Simulation summary

- AlVO4 (aluminum orthovanadate) [I-4], CB electrons: r²SCAN+SOC Seebeck coefficient at 600 K and a carrier concentration of 1e+18 cm⁻³ -832 μV K⁻¹, Seebeck coefficient at 600 K and a carrier concentration of 1e+19 cm⁻³ -633 μV K⁻¹, Seebeck coefficient at 600 K and a carrier concentration of 1e+20 cm⁻³ -435 μV K⁻¹, Seebeck coefficient at 600 K and a carrier concentration of 1e+21 cm⁻³ -236 μV K⁻¹
- LuGaTeO6 [P312]: r²SCAN 2p orbital population per O atom (occupied states) 5.0, occupied O 2p band centre relative to the VBM -2.14 eV
- KBrF4 [I4/mcm]: r²SCAN energy above hull (E_hull) 0.0 meV per atom, E_coh 2.69 eV/atom, ρ 3.08 g/cm³
- cadmium sulfide (CdS2) [Pnnm]: G₀W₀@r²SCAN (with r²SCAN's spin-orbit coupling added) calculated Eg^dir (G0W0+SOC) 2.26 eV, calculated G0W0+SOC direct–fundamental gap difference 0.35 eV
- AlGa3P2N2 [I4/mmm]: PBEsol volume 13.0 Å³/atom
- hexagonal La2O3 [P-3m1], Zr on La's site next to a vacancy of La: HSE06 (remark: the host may rearrange around Zr_La–v_La(0)) metastable trap level Et − Ev (-/0) 2.27 eV, metastable trap depth Ec − Et (-/0) 3.03 eV
- Ag2CdSiSe3S [Cm], missing Se atom, Wyckoff 2a (0.67, 0, 0.24), at the chemical potential limit that most favors the defect: r²SCAN+rVV10 with HSE06 band edges defect formation energy with EF halfway between the VBM and CBM 1.73 eV
- titanium vanadium oxide (Ti6VO12) [P-1]: r²SCAN+U volume magnetization μ0M 0.30 T
- La-Au-Ga compound LaAu3Ga4 [P4/mmm]: r²SCAN average Bader charge of La 1.69 e, average Bader charge of Au -1.18 e, average Bader charge of Ga 0.47 e
- CrMoO3 [R-3], at 300 K: r²SCAN+U phonon thermal conductivity (κph) 34 W m-1 K-1, isotope-pure lattice thermal conductivity (LTC) 36 W m-1 K-1, lattice thermal conductivity of a polycrystal with 100 nm grains 14 W m-1 K-1, lattice contribution to the thermal diffusivity 12 mm²/s, constant-volume heat capacity 2.82 MJ/(m³ K), anharmonic phonon linewidth as a percentage of phonon frequency (weighted by heat capacity) 0.63
- C4H7N9 [P21/c]: HSE06 calculated bandgap 4.65 eV
- Ni2Si (dinickel silicide) [Pnma], biaxially strained by -1.5% in the (100) plane: r²SCAN+rVV10 electronic density of states near the Fermi level (within about 0.4 eV) 0.367 states/eV per atom, average in-plane stress (σxx + σyy)/2 (tensile > 0) -5.130 GPa
- Pd-Al-Bi compound Pd12AlBi3 [P4/mmm]: r²SCAN volume 16.5 Å³/atom
- a-La0.53Si0.3Ta0.17O1.82: r²SCAN+rVV10 (remark: a learned potential made the glass) minimum thermal conductivity at room temperature (Cahill-Pohl model) 0.80 W m-1 K-1, glass-limit thermal conductivity from Cahill's formula for T ≫ ΘD 0.87 W m-1 K-1, longitudinal speed of sound 4.66 km s⁻¹, S-wave velocity 2.38 km s⁻¹
- CSe2 (carbon diselenide) [Pa-3], under 4 GPa pressure: r²SCAN+rVV10 enthalpy with the P42/mnm phase taken as zero -13.88 meV per atom
- PbMg2O4 [Pnma]: r²SCAN formation energy from the elements -2.00 eV/atom
- sodium gadolinium bromide (Na3GdBr6) [P21/c]: r²SCAN+rVV10 Bader volume averaged over Na sites 10.0 Å³, Bader volume averaged over Gd sites 16.8 Å³, Bader volume averaged over Br sites 40.4 Å³
- indium aluminum nitride (InAl2N3) [P-3m1], +1.6% [11-20] uniaxial strain, lateral dimensions fixed: HSE06+BSE refractive index at 589 nm including excitonic effects 2.530
- CuAu-type In0.5Ga0.5P, Ga self-interstitial: r²SCAN with HSE06 band edges (remark: further charges may be stable) ZPL (e⁻ capture at q = +2) 1.18 eV, Franck–Condon shift for electron capture at charge +2 0.12 eV, Eem (radiative e⁻ capture, initial charge +2) 1.05 eV, emission FWHM at room temperature for electron capture in charge state +2 0.19 eV
- thenardite-type cadmium orthosilicate: r²SCAN+rVV10 ρ 6.08 g/cm³, decomposition energy ΔEd (compound minus competing phases) -16 meV per atom, E_coh 4.79 eV/atom
- Ba2NF (10-14) [R-3m] covered by Mo2N (101) [I41/amd]: r²SCAN+rVV10 (remark: this method failed a lab check: work of separation) ideal work of separation (W_sep) 2.13 J/m²
- Y-Sc-Ga compound YSc2Ga2 [P4/mbm]: r²SCAN Y 4d partial density of states at the Fermi level per eV per Y atom 0.70, Sc 3d partial density of states at the Fermi level per eV per Sc atom 0.45, Ga 4s partial density of states at the Fermi level per eV per Ga atom 0.014, Ga 4p partial density of states at the Fermi level per eV per Ga atom 0.20
- barium lanthanum niobium oxide (Ba2LaNbO6) [C2/m], [010], [100] shear strain component = +4.5%: HSE06 calculated Eg^dir 4.724 eV, elastic strain energy 3.618 meV per atom, shear stress 1.805 GPa
- KInSiGeO6 [C2]: r²SCAN+D3(BJ) (remark: doubtful: it includes the strain energy of another functional's geometry) energy of mixing ΔE_mix (reference states: KInGe2O6 and KInSi2O6, both in space group C2/c) 4.108 meV per atom